Computed values

Calculations on BaRhF₅ in P2₁2₁2₁ with r²SCAN (remark: without LO-TO splitting) yield a highest Γ-point phonon frequency of 595 1/cm.
With r²SCAN, we obtain for Ba₂PdGa₃Al₄ in P4̄m2 a Ga–Al nearest-neighbor distance of 2.58 angstrom, a Pd–Al nearest-neighbor distance of 2.58 angstrom and a Ba–Ga nearest-neighbor distance of 3.44 angstrom.
Calculations on titanium trialuminide (TiAl₃) in I4/mmm (temperature: 600 K) with r²SCAN yield a Λ_median of heat-carrying phonons of 13 nm, a median velocity of the phonons responsible for heat conduction of 3.6 km/s and a median relaxation time of heat-carrying phonons of 4.0 ps.
Calculations on TbPtSb in F-43m with r²SCAN yield a specific heat at constant volume at 298 K of 0.153 J g⁻¹ K⁻¹.
Calculations on Y₃In₃TiS₈ in R3̄m with HSE06 yield a theoretical minimum direct band gap of 0.30 eV, a theoretical band-gap energy (incl. SOC) of 0.30 eV and a theoretical spin-orbit-corrected direct band-gap energy of 0.30 eV.
With r²SCAN+rVV10, we obtain for SnSe2 on MoSi2N4 an interlayer binding energy of 15.90 meV/Å^2, an interlayer distance of 3.434 angstrom and an interfacial dipole step ΔV of 0.121 eV.
Calculations on Na₂YBiS₄ in P2/m with r²SCAN yield an Y–S nearest-neighbor distance of 2.76 angstrom, a Bi–S nearest-neighbor distance of 2.82 angstrom and a Na–S nearest-neighbor distance of 2.89 angstrom.
Calculations on zinc-blende SiGe (uniaxially strained by +1.2% along [001]) with PBEsol yield a minimum optical phonon frequency ω_min at the Γ point (imaginary modes negative) of 406.8 1/cm.
Calculations on Ti₂Ir₃In₂ in R3̄m with r²SCAN yield a perceptual lightness L* of 74, a redness (a*) of 2, a color parameter b* of -4 and a CIE 1976 a,b chroma of 4.
With r²SCAN, we obtain for Tb₁₂P₃Se₁₀ in P1̄ a theoretical density of 7.53 g/cc, a formation energy ΔEcp relative to the most competing phases of -4 meV/atom and a total density of states (TDOS) at EF of 0.32 per eV per atom.
Calculations on a cadmium(0001) coating on vanadium nitride (110) (rock salt structure) with r²SCAN+rVV10 yield a work of separation (WoS) of 1.57 J/m², a Wad (capped at 2γ_metal) of 0.92 J/m², a contact angle θ of 0 ° and an interfacial distance of 2.31 angstrom.
Calculations on Nb₅AlSb₂ in I4/mcm with r²SCAN (remark: metallic, and in good metals electrons carry most of the heat) yield a B/G of 1.82, a longitudinal acoustic velocity of 5.98 km/s, a transverse acoustic velocity of 3.37 km/s, a Debye velocity of 3.75 km/s, a T_Debye of 423 K and a theoretical minimum κL of 1.0 W/(m K).
Calculations on the (111) surface of Co₃Pb₅Si in C2/m with r²SCAN yield a surface energy γ of 0.65 J/m².
Calculations on Sc4Ir3Ga in P4/mmm with r²SCAN yield a net μ_spin (SOC) of 0.21 μB per formula unit.
Calculations on IrPt in I4₁/amd with PBEsol yield a density of states within about 0.2 eV of the Fermi energy of 1.145 states/eV per atom and an average vF of 4.481 10⁵ m/s.
With BEEF-vdW, we obtain for the (101̄0) surface of NbCo in P6₃/mmc (d_slab = 12.9 Å) a density of states within about 0.2 eV of the Fermi energy of 1.351 states/eV per atom.